First-principles data

r²SCAN+rVV10 gives RbBiTi<sub>2</sub>O<sub>6</sub> in I4mm, #107 a total magnetic moment of 0.00 μB per formula unit.